Computed values

Task: estimate the r2SCAN+rVV10 result for rhombohedral AgScO₂ (01-12)/tetragonal SnO₂ (110).
Answer: W_sep 1.82 J/m2, shortest interatomic distance across the interface 2.06 Å and potential step due to the interface dipole -2.29 eV